Calculated properties

When La on Hf's site next to S on O's site in monoclinic HfO2 (P21/c) is calculated with HSE06 (remark: a level of La_Hf–S_O may be missing), the E_bind (energy released on pairing) for Fermi energy at mid-gap is 0.44 eV, the E_bind (energy released on pairing) for Fermi energy at the conduction band edge is 0.32 eV and the E_bind (energy released on pairing) for neutral pair from neutral constituents is 1.65 eV.